At the DFT-LDA level, BeGeP2 (#43) shows a volume of the unit cell (Z = 8) of 542.6 Å³ and a volume per atom of 16.96 Å³.